Computed values

With PET-OMAD-S (machine-learned potential), we obtain for ZrAuIn (space group P63/mmc) a bulk modulus of 117 GPa.
Calculations on La2Pd3Zn4Sn (space group P-4m2) with DFT-r2SCAN yield a bulk modulus of 93 GPa.
Calculations on Y3Zr3CoSn2 (space group P-62m) with DFT-r2SCAN yield a bulk modulus of 78 GPa.
Calculations on sodium cuprate(III) (space group C2/m) with DFT-r2SCAN yield a bulk modulus of 74 GPa.
Calculations on Se5S (space group P2/c) with r²SCAN+rVV10 yield a bulk modulus of 17 GPa.
With DFT-r2SCAN, we obtain for Cu7Ag (space group Pmmm) a bulk modulus of 151 GPa.
Calculations on Zr2PtS6 (space group P-3m1) with r²SCAN+D3(BJ) yield a bulk modulus of 43 GPa.
Calculations on MgRh4Sn3 (space group I4/mmm) with DFT-r2SCAN yield a bulk modulus of 159 GPa.
With DFT-r2SCAN, we obtain for BaMg2AgSi (space group I4mm) a bulk modulus of 46 GPa.
With PET-OMat-S (machine-learned potential), we obtain for Ni2MnFe (space group P4/mmm) ((1+1) SL) (remark: not the ground state) a bulk modulus of 92 GPa.
With r²SCAN+rVV10, we obtain for Cu2ZrSe3 (space group P2_1/m) a bulk modulus of 33 GPa.
With DFT-r2SCAN, we obtain for TaSiSb (space group P4/nmm) a bulk modulus of 147 GPa.
Calculations on Cu2HgGeTe2Se2 (space group C2) with r²SCAN+rVV10 yield a bulk modulus of 60 GPa.
Calculations on Ca6Ge2O (space group P21/c) with DFT-r2SCAN yield a bulk modulus of 36 GPa.
With DFT-r2SCAN, we obtain for BaCa2Ti2O7 (space group I4/mmm) a bulk modulus of 160 GPa.
With MACE-MPA-0+D3(BJ) (machine-learned potential), we obtain for RbNaPtH2 (space group R3m) a bulk modulus of 20 GPa.